Crystal & Space group & Method & Bulk elastic modulus [GPa] \\
\hline
AuIn2 & I4/mcm, no. 140 & DFT-PBEsol & 79 \\